Calculated properties

(11-20) ordered Zr₀.₅Ti₀.₅B₂ surface in P6/mmm, thickness t = 4.6 Å by PBEsol+DMFT → Sommerfeld coefficient 3.621 mJ/(mol K²)
ReMn₂Ga in Fm-3m by PBEsol+DMFT → Sommerfeld coefficient 7.216 mJ/(mol K²)